First-principles data

[r²SCAN+rVV10] BiOSe (space group I4/mmm, No. 139): net magnetic moment = 0.0 μB per atom